Computed values

According to AM05, Na₄Ba₂SrCaBi₄ (space group C2/m) has a theoretical band gap of 0.00 eV.
According to DFT-r2SCAN, Ti₄AuC₂Bi (space group P6̄m2) has a unscreened plasma energy of free electrons of 3.49 eV, a least unscreened plasma energy over polarisations of 2.79 eV, a lowest plasmon of 15.21 eV, a plasmonic quality −ε1/ε2 at 633 nm of 0.23, a sunlight absorbed by an opaque piece of 42 % and a daylight through a 10 nm film of 29 %.
At the DFT-r2SCAN level, BaCaPd₂ (space group R3̄m) shows a mean Bader basin volume (Ba) of 29.6 Å³, a mean Bader basin volume (Ca) of 14.9 Å³ and a mean Bader basin volume (Pd) of 33.4 Å³.
At the r2SCAN+rVV10 level, TiAl(101) on ZrO2(110) (polar orthorhombic hafnia structure) (remark: this method failed a lab check: a work of adhesion's change between two substrates) shows a work of separation of 1.96 J/m², a work of adhesion (at most twice the metal's surface energy) of 1.96 J/m² and a contact angle of 92 degrees.
At the DFT-r2SCAN level, MgSc₄Se₅ (space group I4/m) shows a volume of 20.4 Å³/atom.
According to PET-OMat-S (machine-learned potential), ZnGeCS (space group P3m1) has a volume of 15.6 Å³/atom.
According to PET-OMAD-S (machine-learned potential), LaGa₂Al₄ (space group Cmmm) has a bulk modulus of 70 GPa.
According to DFT-r2SCAN, InCrSe₂ (space group R3m) has an interband ε2 (3 eV) of 13 and an interband ε2 (5 eV) of 7.9.
According to DFT-r2SCAN, MnHg₂Ga₄Sn₂ (space group P2/m) has a volume of 21.3 Å³/atom.
At the DFT-r2SCAN level, SnPb₅SiO₈ (space group Imm2) shows a formation energy of -1.63 eV/atom.
At the r2SCAN with HSE06 band edges level, Hᵢ in beta-yttrium disilicate (space group C2/m) (in the growth that favours it most) shows a formation energy with Fermi level in mid gap of 1.21 eV.
At the r2SCAN+U level, manganese(II) metaphosphate (space group C2/c) (at 600 K) shows a median speed (heat carriers along the best direction) of 2.6 km/s and a median lifetime (heat carriers along the best direction) of 0.47 ps.